Ca8Mn15CoSb16 (Cm) by r2SCAN+rVV10 -> theoretical energy band gap 0.00 eV
OsSbSe (P21/c, No. 14) by HSE06 with spin–orbit coupling -> Seebeck coefficient S of the undoped material at 900 K 144 μV K⁻¹
CaP (calcium monophosphide) (P-62m, No. 189), Se_P, Wyckoff site 4h, x = 1/3, y = 2/3, z = 0.2 by r2SCAN with HSE06 band edges (remark: further charges may be stable) -> acceptor ionization energy (0/1-) 0.20 eV, (0/1-) CTL below the CBM 0.80 eV
hexagonal CdSe(11-20) grown on cubic MgS(100) by r2SCAN+rVV10 -> work of separation W_sep 0.37 J/m2, minimum interfacial distance 2.77 angstrom, interfacial dipole energy 0.43 eV
SrCoP (P4/nmm, No. 129) by r2SCAN+rVV10 -> magnitude of the Co quadrupole coupling constant 22.5 MHz, highest-frequency Co NQR line 4.81 MHz, EFG tensor eigenvalue Vzz for P 0.77 ×10²¹ V/m², P quadrupolar asymmetry parameter ηQ 0.00
NiIr3 (R-3m, No. 166) by DFT-r2SCAN -> Ni quadrupolar asymmetry parameter ηQ 0.00
MnPt5Cu4 (Pmma, No. 51) by DFT-r2SCAN -> Pt–Cu nearest-neighbor distance 2.59 angstrom, Mn–Pt nearest-neighbor distance 2.66 angstrom
RbCuMnSe2 (I-4m2, No. 119) by DFT-r2SCAN -> EFG tensor eigenvalue Vzz for Se 4.10 ×10²¹ V/m², Se quadrupolar asymmetry parameter ηQ 0.51